[HSE06 hybrid DFT] Sc2InGaN4 in P4mm, tetragonal: volume of the unit cell = 90.01 Å³, number of atoms in the cell = 8
[rSCAN] Zr2Ti4NbN7 in R-3m, rhombohedral: volume of the unit cell (hexagonal axes, Z = 3) = 437.8 Å³, volume per atom = 10.42 Å³
[DFT-LDA] ordered Sn0.5Ge0.5 in I212121, orthorhombic: volume of the unit cell (16 atoms) = 434.7 Å³
[r2SCAN meta-GGA] Ba3Cd9In2 in Immm: volume of the unit cell (Z = 2) = 791.6 Å³, volume per atom = 28.27 Å³
[r2SCAN+D4] SrCu2O2 in I41/amd, tetragonal: volume of the unit cell = 288.4 Å³, number of formula units Z = 4
[HSE06+D3] Al2SnIBr5 in P1, triclinic: volume of the unit cell (9 atoms) = 329.1 Å³
[AM05] luzonite-type InGa3P4: volume of the unit cell = 174.1 Å³, number of formula units Z = 1
[vdW-DF3-opt2] TlOCl in Pmmn, orthorhombic: volume of the unit cell (Z = 2) = 127.6 Å³